Calculated properties

Co2NiGe [I4/mmm]
functional: DFT-r2SCAN
free-carrier plasma energy without interband screening: 6.08 eV
lowest principal unscreened plasma frequency: 5.96 eV
lowest plasmon energy: 18.68 eV
localised surface plasmon Q factor (−ε_1/ε_2) for 633 nm light: 0.18
solar absorptance of an opaque sample: 36 %
fraction of daylight transmitted by a 10-nm-thick film: 23 %

Ti2AsSe6 [C2/m]
functional: r2SCAN+rVV10
free-carrier plasma energy without interband screening: 2.19 eV
lowest principal unscreened plasma frequency: 0.72 eV
lowest plasmon energy: 7.37 eV
solar absorptance of an opaque sample: 60 %
fraction of daylight transmitted by a 10-nm-thick film: 48 %
spectral width of the indefinite-permittivity range: 0.10 eV